{"compound": "Ag3InAl2Se6", "space_group": "I-4", "method": "r2SCAN+rVV10 shifted to the HSE06 gap", "refractive index extrapolated to infinite wavelength": 2.52, "ε_inf": 6.37, "refractive index at a wavelength of 589 nm": 2.83, "zero-frequency electronic birefringence Δn(0)": 0.037, "Δn at 589 nm": 0.088, "direct-transition absorption onset at α = 1 × 10⁴ cm⁻¹ [eV]": 1.96}
{"compound": "monoclinic Cs₃BP₂", "space_group": "C2/c", "method": "r2SCAN+rVV10 shifted to the HSE06 gap", "refractive index extrapolated to infinite wavelength": 2.19, "ε_inf": 4.78, "refractive index at a wavelength of 589 nm": 2.44, "zero-frequency electronic birefringence Δn(0)": 0.500, "Δn at 589 nm": 0.836, "direct-transition absorption onset at α = 1 × 10⁴ cm⁻¹ [eV]": 2.56}